Calculated properties

## Fe6Ni5Ir (Cmmm)
r²SCAN results
orbital-resolved DOS at E$_{F}$ for Fe 3d (eV⁻¹ per Fe atom): 0.75
orbital-resolved DOS at E$_{F}$ for Ni 3d (eV⁻¹ per Ni atom): 0.45
orbital-resolved DOS at E$_{F}$ for Ir 5d (eV⁻¹ per Ir atom): 0.52

## CaIrPtGe$_{2}$ (P4/nmm)
r²SCAN results
orbital-resolved DOS at E$_{F}$ for Ca 3d (eV⁻¹ per Ca atom): 0.31
orbital-resolved DOS at E$_{F}$ for Ir 5d (eV⁻¹ per Ir atom): 0.27
orbital-resolved DOS at E$_{F}$ for Pt 5d (eV⁻¹ per Pt atom): 0.29
orbital-resolved DOS at E$_{F}$ for Ge 4s (eV⁻¹ per Ge atom): 0.058
orbital-resolved DOS at E$_{F}$ for Ge 4p (eV⁻¹ per Ge atom): 0.32